{"formula": "alpha-elemental nitrogen", "sg": "Pa-3, no. 205", "case": "uniaxial [110] strain of -2.4%", "xc": "rev-vdW-DF2", "average volume per atom [Å3/atom]": 20.8}